First-principles data

We ran CHGNet 0.3.0 (machine-learned potential) on Ge2STe (Pm, no. 6) and found that its cell volume is 101.7 Å³ and its number of formula units Z is 1. We ran r²SCAN+rVV10 on LaAl2Ge2 (lanthanum aluminum germanide) (P-3m1, no. 164) and found that its cell volume is 111.3 Å³, its number of formula units Z is 1 and its volume per atom is 22.25 Å³. We ran DFT-PBEsol on InBi (P4/nmm) and found that its cell volume is 116.6 Å³ and its number of atoms in the cell is 4. We ran DFT-r2SCAN on NdOs3IrSb12 (neodymium osmium iridium antimonide) (R-3, no. 148) and found that its cell volume (hexagonal axes) is 1228 Å³, its number of formula units Z is 3 and its volume per atom is 24.07 Å³. We ran PBE+D3(BJ) on Ga2AlB3P6 (Amm2) and found that its cell volume (24 atoms) is 475.5 Å³ and its volume per atom is 19.81 Å³. When Mo3PtS7Te (P3m1, no. 156) is calculated with SCAN+rVV10, the cell volume (12 atoms) is 230.6 Å³. We ran DFT-HSE06 on anti-bixbyite trizinc dinitride and found that its cell volume (Z = 16) is 924.8 Å³. We ran r²SCAN+rVV10 on Zn(NH2)F (I212121, no. 24) and found that its cell volume is 199.0 Å³, its number of atoms in the cell is 20 and its volume per atom is 9.950 Å³. We ran rVV10 on Sn3Ge2Se10 (P-3m1, no. 164) and found that its cell volume is 381.2 Å³ and its number of formula units Z is 1. When TaAu intermetallic (P4/mmm, no. 123) is calculated with TPSS, the cell volume is 34.65 Å³ and the number of atoms in the cell is 2. When HfSnO4 (hafnium tin oxide) (P21212, no. 18) is calculated with DFT-r2SCAN, the cell volume is 144.1 Å³ and the number of atoms in the cell is 12. We ran DFT-r2SCAN on Ta5Ni6Sn6 intermetallic (P31, no. 144) and found that its cell volume (51 atoms) is 934.3 Å³ and its volume per atom is 18.32 Å³. When Os2As2TeSe (P21, no. 4) is calculated with r²SCAN+rVV10, the cell volume is 227.4 Å³ and the number of formula units Z is 2. We ran DFT-PBE on In8As3PSb4 (P3m1, no. 156) and found that its cell volume is 521.6 Å³ and its number of formula units Z is 1. When RbNaAg2Se2 (rubidium sodium silver selenide) (C2/m, no. 12) is calculated with r²SCAN+D3(BJ)-ATM, the cell volume is 387.5 Å³ and the number of formula units Z is 2. When TaVC2 (R-3m) is calculated with PET-OMat-S (machine-learned potential), the cell volume (hexagonal axes, Z = 3) is 122.3 Å³. We ran DFT-r2SCAN on MgCuZnCdSe4 (I-4, no. 82) and found that its cell volume (Z = 2) is 390.7 Å³. We ran DFT-PBEsol on θ-dinickel silicide and found that its cell volume (6 atoms) is 63.74 Å³. When Ga2AlSb3 (gallium aluminum antimonide) (F222, no. 22) is calculated with DFT-PBEsol, the cell volume (24 atoms) is 548.5 Å³. We ran DFT-r2SCAN on BaCdAsH (P3m1, no. 156) and found that its cell volume is 92.72 Å³ and its number of formula units Z is 1. When InAuO (indium gold oxide) (P4/mmm, no. 123) is calculated with DFT (LDA), the cell volume (3 atoms) is 49.85 Å³. When Ga8P3As5 (Amm2) is calculated with PET-OMat-S (machine-learned potential), the cell volume is 725.0 Å³ and the number of formula units Z is 2. When SnGe3Si8 (C2, no. 5) is calculated with DFT-r2SCAN, the cell volume (24 atoms) is 522.6 Å³. We ran rev-vdW-DF2 on HfZrVS6 (hafnium zirconium vanadium sulfide) (R3, no. 146) and found that its cell volume (hexagonal axes, Z = 3) is 550.2 Å³.